Calculated properties

compound & space group & method & Fermi-level DOS projected onto Hf 5d orbitals (per eV per Hf atom) & Fermi-level DOS projected onto Pd 4d orbitals (per eV per Pd atom) & Fermi-level DOS projected onto Cu 3d orbitals (per eV per Cu atom) \\
\hline
CuPdHf6 & I4/mmm & r2SCAN & 0.77 & 0.21 & 0.061 \\